r²SCAN+rVV10 with HSE06 band edges gives F on S's site in stibnite Sb2S3 (space group Pnma) (site 4c at 0.38 0.25 0.56) (remark: further charges may be stable) an emission width at 300 K (hole capture at charge -1) of 0.46 eV.